Simulation summary

At the MACE-MPA-0 (machine-learned potential) level, L12 Fe3Ga shows a conventional cell volume (4 atoms) of 49.04 Å³.

According to DFT-PBE, Sr2CdGe2OS6 (P-421m) has a cell volume (24 atoms) of 596.9 Å³ and a volume per atom of 24.87 Å³.

At the DFT (LDA) level, Ag2Te2S (C2/m) shows a volume of the unit cell of 508.2 Å³ and a number of atoms in the cell of 20.

At the DFT-r2SCAN level, Co3IrPt4Si4 (cobalt iridium platinum silicide) (I-42m) shows a unit-cell volume of 316.5 Å³, a number of formula units Z of 2 and a volume per atom of 13.19 Å³.